Computed values

With PET-OMat-S (machine-learned potential), we obtain for TiIrCuIn in F-43m a conventional cell volume of 253.5 Å³ and a number of formula units Z of 4.
Calculations on Y2Sc2AlN5 in C2/m with DFT (PBE) yield a conventional cell volume of 248.4 Å³ and a number of formula units Z of 2.
With DFT (r2SCAN), we obtain for Mg2Al4Si5O18 in Cccm a conventional cell volume of 1557 Å³ and a number of formula units Z of 4.
Calculations on Zn3SeTe2 in P3m1 with PBE+D3 yield a conventional cell volume (Z = 1) of 160.7 Å³.